Calculated properties

Within r2SCAN, AsBiHf₄P₂ in No. 187 is found to have a unit cell volume of 159.6 Å³ and a number of atoms in the cell of 8.

Within PET-OMat-S (machine-learned potential), Ba₅Sn in No. 123 is found to have a unit cell volume of 335.2 Å³ and a number of atoms in the cell of 6.

Within MACE-MPA-0 (machine-learned potential), O₆Si₂Ti in No. 139 is found to have a unit cell volume (Z = 2) of 147.4 Å³ and a volume per atom of 8.187 Å³.

HfIn₂Zn₂Zr₃ in No. 107 was studied in HISS, where its unit cell volume equals 320.6 Å³, its number of formula units Z equals 2 and its volume per atom equals 20.04 Å³.

CaSbSc in No. 129 was studied in HSE06, where its unit cell volume equals 162.8 Å³, its number of formula units Z equals 2 and its volume per atom equals 27.13 Å³.

CoMoNbTi in No. 44 was studied in r²SCAN+rVV10, where its unit cell volume (Z = 2) equals 119.0 Å³.

AlCoCuTi in No. 99 was studied in PBEsol, where its unit cell volume (4 atoms) equals 50.79 Å³ and its volume per atom equals 12.70 Å³.

CsSrH2F in P4/mmm was studied in r²SCAN+D3(BJ), where its unit cell volume equals 110.1 Å³ and its number of atoms in the cell equals 5.

selenium in No. 12 was studied in PBE+D3(BJ), where its unit cell volume (6 atoms) equals 131.7 Å³.

Within r²SCAN+rVV10, Tl3Bi2CrS6 in C2/m is found to have a unit cell volume (Z = 2) of 589.0 Å³.

TaNbO4 in Cmmm was studied in PBE, where its unit cell volume equals 143.6 Å³, its number of formula units Z equals 2 and its volume per atom equals 11.97 Å³.

C₄F₂InO₂ in No. 2 was studied in PBEsol, where its unit cell volume (18 atoms) equals 237.4 Å³.

Within r²SCAN+rVV10, Ba₂OSe in No. 122 is found to have a unit cell volume of 473.3 Å³, a number of atoms in the cell of 16 and a volume per atom of 29.58 Å³.

iridium diselenide in No. 164 was studied in r2SCAN, where its unit cell volume (Z = 1) equals 61.08 Å³.

Within LDA, Al₄GaSb₅ in No. 44 is found to have a unit cell volume of 565.3 Å³ and a number of formula units Z of 2.

Al₂AsSb in No. 115 was studied in r²SCAN+rVV10, where its unit cell volume equals 103.3 Å³, its number of formula units Z equals 1 and its volume per atom equals 25.83 Å³.

Within EAM (force field), NiCuAl in P3m1 (remark: doubtful: it relaxed to a cell whose proportions differ from the given one's by over 8%) is found to have a unit cell volume (Z = 1) of 39.30 Å³ and a volume per atom of 13.10 Å³.

BiS₂Y₂ in No. 139 was studied in r2SCAN, where its unit cell volume (10 atoms) equals 282.7 Å³.

Within r2SCAN, BaMg2Se3 in Immm is found to have a unit cell volume (12 atoms) of 317.7 Å³.

CaO₆Sn₂Sr in No. 121 was studied in r2SCAN, where its unit cell volume equals 257.5 Å³, its number of atoms in the cell equals 20 and its volume per atom equals 12.88 Å³.

Within PBEsol, Ru2Ge in P-62m is found to have a unit cell volume of 126.7 Å³ and a number of formula units Z of 3.

Mo₂Si₆V in No. 21 was studied in PBEsol, where its unit cell volume equals 233.6 Å³ and its number of atoms in the cell equals 18.

Ga2AlP2N in Cm was studied in PET-OMat-S+D3(BJ) (machine-learned potential), where its unit cell volume equals 201.3 Å³ and its number of atoms in the cell equals 12.

Al₄As₄In₃P₃ in No. 160 was studied in PBEsol, where its unit cell volume (hexagonal axes, 42 atoms) equals 1006 Å³ and its volume per atom equals 23.94 Å³.